crystal, space group, case, method, calculated band gap [eV]
Zn2GaO2N, Cmc21, -, hybrid DFT (HSE06), 2.39
VHf2SSe5, Cm, at the lattice parameters of VPt2SSe5, HSE06+D3(BJ), 0.00